Simulation summary

DFT (r2SCAN) gives the ScPdGa(100) surface (Pnma, no. 62) (outermost layer Sc, subsurface Sc) a workfunction of 2.69 eV.
optB88-vdW gives the Zr6RuIn(10-10) surface (R-3, no. 148) (4.7 Å thick film) a workfunction of 3.71 eV.
DFT (r2SCAN) predicts that the (10-17) surface of Mn2Fe5Al (R-3m) has a workfunction of 3.74 eV.
DFT (r2SCAN) predicts that the (100) surface of ScNi2Ga (Fm-3m) (ending in half a plane of Ni over ScGa) has a workfunction of 4.18 eV.
DFT (r2SCAN) predicts that the (100) surface of Ca2AuZn (Amm2) (ending in CaAu over CaZn) has a workfunction of 2.96 eV.
DFT (r2SCAN) predicts that the Heusler DyPd2Sn(110) surface (outermost layer DyPd2Sn, subsurface DyPd2Sn) has a workfunction of 3.49 eV.
GAM gives the TiIrAu(100) surface (C2/m, no. 12) (4.4 Å thick film) a workfunction of 4.48 eV.
DFT (r2SCAN) predicts that the L10 PdCd(110) surface has a workfunction of 4.19 eV.